Ga2O8Sr3Zr in P-3m1, no. 164
functional: r2SCAN meta-GGA
2p orbital population per O atom (occupied states): 5.1
O 2p-band center vs. VBM (occupied states): -1.92 eV

BaMnPF in P4/nmm
functional: r2SCAN meta-GGA
5p orbital population per Ba atom (occupied states): 5.9
Ba 5p-band center vs. VBM (occupied states): -13.10 eV
3d orbital population per Mn atom (occupied states): 5.5
Mn 3d-band center vs. VBM (occupied states): -2.83 eV
3p orbital population per P atom (occupied states): 4.5
P 3p-band center vs. VBM (occupied states): -2.50 eV

K2CuCr2O8·2H2O in P-1
functional: r2SCAN+U
2p orbital population per O atom (occupied states): 4.8
O 2p-band center vs. VBM (occupied states): -2.38 eV
1s orbital population per H atom (occupied states): 0.3
H 1s-band center vs. VBM (occupied states): -7.23 eV

Sc5Sn3 in I4/mcm
functional: r2SCAN meta-GGA
3d orbital population per Sc atom (occupied states): 1.9
occupied Sc 3d band centre relative to EF: -1.53 eV
5s orbital population per Sn atom (occupied states): 1.4
occupied Sn 5s band centre relative to EF: -7.76 eV
5p orbital population per Sn atom (occupied states): 3.4
occupied Sn 5p band centre relative to EF: -2.49 eV

RbLiInF5 in C2/c
functional: r2SCAN meta-GGA
2p orbital population per F atom (occupied states): 5.7
F 2p-band center vs. VBM (occupied states): -0.93 eV

Cl4Rb2S2U in C2/m, no. 12
functional: r2SCAN+rVV10
4p orbital population per Rb atom (occupied states): 6.0
Rb 4p-band center vs. VBM (occupied states): -9.46 eV
6d orbital population per U atom (occupied states): 2.9
5f orbital population per U atom (occupied states): 2.7
U 5f-band center vs. VBM (occupied states): -0.97 eV
3p orbital population per S atom (occupied states): 4.3

Ca4GeIn3 in P4/mmm, no. 123
functional: r2SCAN meta-GGA
5s orbital population per In atom (occupied states): 1.6
occupied In 5s band centre relative to EF: -5.32 eV
5p orbital population per In atom (occupied states): 2.7
occupied In 5p band centre relative to EF: -1.64 eV
4s orbital population per Ge atom (occupied states): 1.8
occupied Ge 4s band centre relative to EF: -8.16 eV

InTaTi4 in C2/m, no. 12
functional: r2SCAN meta-GGA
3d orbital population per Ti atom (occupied states): 2.9
occupied Ti 3d band centre relative to EF: -1.11 eV
5d orbital population per Ta atom (occupied states): 4.2
occupied Ta 5d band centre relative to EF: -1.49 eV
5s orbital population per In atom (occupied states): 1.2
occupied In 5s band centre relative to EF: -6.19 eV

Ge7Si9 in P1, no. 1
functional: r2SCAN meta-GGA
4s orbital population per Ge atom (occupied states): 1.3
Ge 4s-band center vs. VBM (occupied states): -9.35 eV
4p orbital population per Ge atom (occupied states): 2.8
Ge 4p-band center vs. VBM (occupied states): -3.68 eV
3p orbital population per Si atom (occupied states): 2.7
Si 3p-band center vs. VBM (occupied states): -3.88 eV

C28H26Cl6N4Pt in P-1, no. 2
functional: r2SCAN+rVV10
2p orbital population per N atom (occupied states): 3.6
N 2p-band center vs. VBM (occupied states): -5.11 eV
1s orbital population per H atom (occupied states): 0.7
H 1s-band center vs. VBM (occupied states): -5.31 eV
5d orbital population per Pt atom (occupied states): 8.0
Pt 5d-band center vs. VBM (occupied states): -3.24 eV

CuF8K2Rb in P2/m, no. 10
functional: r2SCAN meta-GGA
4p orbital population per Rb atom (occupied states): 6.0
Rb 4p-band center vs. VBM (occupied states): -6.92 eV
3p orbital population per K atom (occupied states): 6.0
K 3p-band center vs. VBM (occupied states): -9.56 eV
3d orbital population per Cu atom (occupied states): 8.6
Cu 3d-band center vs. VBM (occupied states): -4.18 eV

Au3Ga4MgY2 in P-4m2, no. 115
functional: r2SCAN meta-GGA
4p orbital population per Ga atom (occupied states): 2.6
occupied Ga 4p band centre relative to EF: -3.02 eV

H6InNO6P2 in P63mc, no. 186
functional: r2SCAN+rVV10
5p orbital population per In atom (occupied states): 0.8
In 5p-band center vs. VBM (occupied states): -4.75 eV
3p orbital population per P atom (occupied states): 1.5
P 3p-band center vs. VBM (occupied states): -5.20 eV
2p orbital population per O atom (occupied states): 5.0
O 2p-band center vs. VBM (occupied states): -2.60 eV

FeGe2NiY in I-4m2, no. 119
functional: r2SCAN meta-GGA
4s orbital population per Ge atom (occupied states): 1.4
occupied Ge 4s band centre relative to EF: -9.36 eV
4p orbital population per Ge atom (occupied states): 3.2
occupied Ge 4p band centre relative to EF: -3.48 eV

Cl3KMg in P4/mbm, no. 127
functional: r2SCAN meta-GGA
3p orbital population per K atom (occupied states): 6.0
K 3p-band center vs. VBM (occupied states): -11.38 eV
3p orbital population per Cl atom (occupied states): 5.8
Cl 3p-band center vs. VBM (occupied states): -1.37 eV

AuRh5Se8 in F-43m, no. 216
functional: r2SCAN meta-GGA
5d orbital population per Au atom (occupied states): 9.5
occupied Au 5d band centre relative to EF: -4.38 eV
4d orbital population per Rh atom (occupied states): 8.0
occupied Rh 4d band centre relative to EF: -2.73 eV
4p orbital population per Se atom (occupied states): 4.3
occupied Se 4p band centre relative to EF: -4.05 eV

C13H14N2O3 in P21, no. 4
functional: r2SCAN+rVV10
2p orbital population per C atom (occupied states): 2.7
C 2p-band center vs. VBM (occupied states): -4.85 eV
1s orbital population per H atom (occupied states): 0.7
H 1s-band center vs. VBM (occupied states): -5.09 eV
2p orbital population per O atom (occupied states): 4.4
O 2p-band center vs. VBM (occupied states): -4.06 eV

AgBrH3N in P21/m, no. 11
functional: r2SCAN+rVV10
4d orbital population per Ag atom (occupied states): 9.9
Ag 4d-band center vs. VBM (occupied states): -2.33 eV
2p orbital population per N atom (occupied states): 4.3
N 2p-band center vs. VBM (occupied states): -5.95 eV
1s orbital population per H atom (occupied states): 0.5
H 1s-band center vs. VBM (occupied states): -7.27 eV

La2O10Te2W in C2/c, no. 15
functional: r2SCAN meta-GGA
5d orbital population per La atom (occupied states): 1.1
La 5d-band center vs. VBM (occupied states): -3.00 eV
4f orbital population per La atom (occupied states): 0.2
La 4f-band center vs. VBM (occupied states): -2.01 eV
5d orbital population per W atom (occupied states): 3.1
W 5d-band center vs. VBM (occupied states): -3.98 eV

Br6Cs2NiRb in P-3m1, no. 164
functional: r2SCAN+U+rVV10
5p orbital population per Cs atom (occupied states): 6.0
occupied Cs 5p band centre relative to EF: -6.85 eV
4p orbital population per Rb atom (occupied states): 6.0
occupied Rb 4p band centre relative to EF: -9.62 eV
3d orbital population per Ni atom (occupied states): 8.3
occupied Ni 3d band centre relative to EF: -3.47 eV

NiSr4 in Pm-3m, no. 221
functional: r2SCAN meta-GGA
3d orbital population per Ni atom (occupied states): 9.2
occupied Ni 3d band centre relative to EF: -1.23 eV

S2SeTl6 in P31m, no. 157
functional: r2SCAN+rVV10
6s orbital population per Tl atom (occupied states): 1.7
Tl 6s-band center vs. VBM (occupied states): -4.69 eV
6p orbital population per Tl atom (occupied states): 1.2
4p orbital population per Se atom (occupied states): 4.5
Se 4p-band center vs. VBM (occupied states): -1.80 eV
3p orbital population per S atom (occupied states): 4.6

CoGeTe in Pbca, no. 61
functional: r2SCAN meta-GGA
5s orbital population per Te atom (occupied states): 1.8
Te 5s-band center vs. VBM (occupied states): -11.68 eV
5p orbital population per Te atom (occupied states): 4.1
Te 5p-band center vs. VBM (occupied states): -3.58 eV

Rb2CrCl5·H2O in Pnma, no. 62
functional: r2SCAN+U
1s orbital population per H atom (occupied states): 0.4
H 1s-band center vs. VBM (occupied states): -7.62 eV
3p orbital population per Cl atom (occupied states): 5.6
Cl 3p-band center vs. VBM (occupied states): -1.27 eV

Ga3La2Rh2 in C2/m, no. 12
functional: r2SCAN meta-GGA
5d orbital population per La atom (occupied states): 2.1
occupied La 5d band centre relative to EF: -2.53 eV
4f orbital population per La atom (occupied states): 0.2
occupied La 4f band centre relative to EF: -1.78 eV
4d orbital population per Rh atom (occupied states): 8.3
occupied Rh 4d band centre relative to EF: -2.66 eV

F6K2ScTl in R-3, no. 148
functional: r2SCAN meta-GGA
3d orbital population per Sc atom (occupied states): 1.0
Sc 3d-band center vs. VBM (occupied states): -3.03 eV
2p orbital population per F atom (occupied states): 5.7
F 2p-band center vs. VBM (occupied states): -2.39 eV

AgGa4IrSc2 in Amm2, no. 38
functional: r2SCAN meta-GGA
3d orbital population per Sc atom (occupied states): 1.8
occupied Sc 3d band centre relative to EF: -1.96 eV
5d orbital population per Ir atom (occupied states): 8.1
occupied Ir 5d band centre relative to EF: -2.76 eV
4d orbital population per Ag atom (occupied states): 9.6
occupied Ag 4d band centre relative to EF: -5.95 eV

GaInMgS4 in I-4, no. 82
functional: r2SCAN meta-GGA
3p orbital population per S atom (occupied states): 4.8
S 3p-band center vs. VBM (occupied states): -1.81 eV

BiF6InZn in P312, no. 149
functional: r2SCAN meta-GGA
6s orbital population per Bi atom (occupied states): 1.9
Bi 6s-band center vs. VBM (occupied states): -8.55 eV
6p orbital population per Bi atom (occupied states): 1.0
Bi 6p-band center vs. VBM (occupied states): -5.18 eV
3d orbital population per Zn atom (occupied states): 10
Zn 3d-band center vs. VBM (occupied states): -4.59 eV

BaI4O12Pd in P1, no. 1
functional: r2SCAN meta-GGA
2p orbital population per O atom (occupied states): 4.9
O 2p-band center vs. VBM (occupied states): -3.04 eV

Ca5Mg19Si12 in P-62m, no. 189
functional: r2SCAN meta-GGA
3p orbital population per Si atom (occupied states): 4.5
occupied Si 3p band centre relative to EF: -2.22 eV

Pd4Sc2Zn3 in C2/m, no. 12
functional: r2SCAN meta-GGA
3d orbital population per Sc atom (occupied states): 1.9
occupied Sc 3d band centre relative to EF: -2.55 eV
4d orbital population per Pd atom (occupied states): 9.4
occupied Pd 4d band centre relative to EF: -3.45 eV
3d orbital population per Zn atom (occupied states): 10
occupied Zn 3d band centre relative to EF: -7.45 eV